DFT results

According to GFN1-xTB (tight binding), Ta1 W7 (P-4m2, no. 115) (remark: without LO-TO splitting) has an ω_max(Γ) of 400 1/cm.

According to PET-OMAD-S (machine-learned potential), B19 WIr (remark: without LO-TO splitting) has an ω_max(Γ) of 182 1/cm.

At the MACE-MPA-0 (machine-learned potential) level, rocksalt LaTe (remark: without LO-TO splitting) shows an ω_max(Γ) of 133 1/cm.

At the SevenNet-l3i5 (machine-learned potential) level, Al1 Cu1 Pt2 (I-4m2, no. 119) (remark: without LO-TO splitting) shows an ω_max(Γ) of 229 1/cm.